DFT results

At the isotropic Eliashberg theory in r²SCAN level, hexagonal Ti₃P₂Se in P6₃/mmc shows a T_c (iso. Eliashberg, r2SCAN) of 0.0 K.